First-principles data

Calculations on CoUSrBaO₆ (F-43m, no. 216) with DFT-HSE06 yield a unit cell volume of 565.4 Å³ and a number of formula units Z of 4.

Calculations on BaSb₂O₆ (P-31m, no. 162) with DFT-r2SCAN yield a conventional cell volume (9 atoms) of 142.5 Å³.

Calculations on Fe₂BaSb₄O₁₄ (C2/c, no. 15) with DFT-PBEsol yield a volume of the conventional unit cell (Z = 4) of 1211 Å³.

With MS0, we obtain for Y8Ru2CoNi (P422) a volume of the unit cell (Z = 1) of 290.1 Å³.

With DFT-PBE, we obtain for BeNa₂O₂ (Ibam, no. 72) a cell volume V (20 atoms) of 211.8 Å³.

With r²SCAN+D4, we obtain for Ba2ZnSi2O7 (C2/c) a volume of the conventional unit cell (48 atoms) of 708.0 Å³.

Calculations on Ta5Bi (Cmmm) with DFT-r2SCAN yield a unit cell volume (12 atoms) of 227.0 Å³.

With SevenNet-0 (machine-learned potential), we obtain for In₂La₄O (I4/mmm, no. 139) a volume of the unit cell of 424.8 Å³ and a number of formula units Z of 2.